Simulation summary

Formula	Space group	Theory	Result
AlAgP2S6	C2, #5	r²SCAN+rVV10	mean Ag Bader volume 17.9 Å^3; mean Al Bader volume 5.0 Å^3; mean P Bader volume 11.1 Å^3; mean S Bader volume 26.3 Å^3
ZrInNiSe3	P21/m, #11	r2SCAN	mean Ni Bader volume 12.9 Å^3; mean In Bader volume 27.1 Å^3; mean Zr Bader volume 13.5 Å^3; mean Se Bader volume 29.2 Å^3
ZrLiKTe3	P21/m, #11	r²SCAN+rVV10	mean K Bader volume 22.5 Å^3; mean Li Bader volume 3.8 Å^3; mean Zr Bader volume 15.3 Å^3; mean Te Bader volume 48.2 Å^3
Sr4GeBr4	C2/m	r²SCAN+rVV10	mean Sr Bader volume 21.1 Å^3; mean Ge Bader volume 49.7 Å^3; mean Br Bader volume 44.3 Å^3